Calculated properties

VReSe4 (Cm) by rVV10 → conventional cell volume (12 atoms) 252.1 Å³
rock-salt NaCl (Fm-3m) by PBE0 → conventional cell volume (Z = 4) 180.3 Å³
CaPd₂O₂(SeO₄) (P1̄) by DFT-r2SCAN → conventional cell volume 1110 Å³, number of atoms in the cell 80
Sc₃AlO₆ (R3) by SevenNet-0 (machine-learned potential) → conventional cell volume (hexagonal axes) 332.3 Å³, number of atoms in the cell 30
Ba₂YInSe₅ (Cmc2₁) by PBE0 → conventional cell volume (Z = 4) 1092 Å³
ZrTiSi₄ (Amm2) by PET-OMat-S (machine-learned potential) → conventional cell volume 187.3 Å³, number of formula units Z 2
MgBiO₃ (R3̄) by BEEF-vdW → conventional cell volume (hexagonal axes, 30 atoms) 423.6 Å³
Hg4SeS (R-3m) by DFT-r2SCAN → conventional cell volume (hexagonal axes, 36 atoms) 860.5 Å³, volume per atom 23.90 Å³
wurtzite boron monoarsenide by DFT-PBEsol → conventional cell volume 54.55 Å³, number of formula units Z 2
B2 nickel monoaluminide (Pm3̄m) by DFT-r2SCAN → conventional cell volume 23.43 Å³, number of formula units Z 1
Sc3Co2Ge3 (Cmcm) by DFT-r2SCAN → conventional cell volume 522.2 Å³, number of atoms in the cell 32
SbBSe (R3̄m) by DFT (LDA) → conventional cell volume (hexagonal axes, 18 atoms) 328.5 Å³
Hf₂ZnGa (Fm3̄m) by DFT-r2SCAN → conventional cell volume 286.1 Å³, number of formula units Z 4, volume per atom 17.88 Å³
Zr₂MoN₃ (P3̄m1) by DFT-PBEsol → conventional cell volume 66.29 Å³, number of atoms in the cell 6
Ba₂Eu₂Hf₃O₁₀ (I4/mmm) by DFT-PBE → conventional cell volume 513.1 Å³, number of atoms in the cell 34, volume per atom 15.09 Å³
MgZn3O4 (I-42m) by TPSS → conventional cell volume 193.3 Å³, number of formula units Z 2
Al₂BiSb (P4̄m2) by r2SCAN+rVV10 → conventional cell volume 1219 Å³, number of formula units Z 10, volume per atom 30.48 Å³
Gd₄C₂Br₃ (Pnma) by DFT-r2SCAN → conventional cell volume (Z = 4) 839.2 Å³
lead bismuth oxyiodide (PbBiO₂I) (Cmcm) by rev-vdW-DF2 → conventional cell volume 453.6 Å³, number of formula units Z 4, volume per atom 22.68 Å³
rock-salt stannous sulfide by DFT-r2SCAN → conventional cell volume (Z = 4) 196.2 Å³
Pb2GeSiS8 (C2/m) by DFT-PBEsol → conventional cell volume (24 atoms) 523.1 Å³
SrZn2Cl5F (Cm) by DFT-r2SCAN → conventional cell volume 499.6 Å³, number of atoms in the cell 18
BaHgCr2O8 (R-3) by DFT-r2SCAN → conventional cell volume (hexagonal axes, Z = 3) 520.2 Å³, volume per atom 14.45 Å³
BaPb5ZrO8 (Immm) by DFT-HSE06 → conventional cell volume (30 atoms) 553.9 Å³, volume per atom 18.46 Å³